Computed values

Within HSE12s, L12 MnPt3 is found to have a magnetic moment of 5.51 μB per formula unit.
hexagonal Sc6ReSb2 [P-62m] was studied in r2SCAN+rVV10, where its magnetic moment equals 0.00 μB per formula unit.
Within r²SCAN, monoclinic Na5SiP3 [C2/m] is found to have a magnetic moment of 0.00 μB per formula unit.
tetragonal CaPuV2O8 [I-4m2] was studied in r²SCAN, where its magnetic moment equals 4.00 μB per formula unit.
Within GGA-PBEsol, TiTaMoCo [Imm2] is found to have a magnetic moment of 0.34 μB per formula unit.
Within mBEEF, hexagonal PuNi5 [P6/mmm] is found to have a magnetic moment of 5.78 μB per formula unit.
Within r2SCAN+rVV10, orthorhombic Ba9Cd4Sb8Te [Imm2] is found to have a magnetic moment of 0.00 μB per formula unit.
tetragonal FeCo2Sb [I4/mmm] was studied in LDA (remark: another spin order may be lower), where its magnetic moment equals 4.04 μB per formula unit.
MnNiAs2O6 [R3m] was studied in rSCAN (remark: another spin order may be lower), where its magnetic moment equals 4.96 μB per formula unit.
TbCuTe2 [P3m1] was studied in rev-vdW-DF2 (remark: 4f moments left out), where its magnetic moment equals 0.00 μB per formula unit.
Within r2SCAN+rVV10, WTeSe [Pm] is found to have a magnetic moment of 0.00 μB per formula unit.
Within r²SCAN, SnV4O12 [C2/c] is found to have a magnetic moment of 0.00 μB per formula unit.